Simulation summary

Q: What does DFT-r2SCAN give for SiC (P3m1)?
A: The CBM shift per unit temperature at room temperature excluding lattice expansion is -0.09 meV/K, the conduction band edge shift due to zero-point motion in a fixed cell is -82 meV and the CBM renormalization at room temperature without thermal expansion is -93 meV.

Task: estimate the DFT-r2SCAN result for DyTlP2Se6 (P21, no. 4).
Answer: CBM shift per unit temperature at room temperature excluding lattice expansion -0.41 meV/K, conduction band edge shift due to zero-point motion in a fixed cell -63 meV and CBM renormalization at room temperature without thermal expansion -153 meV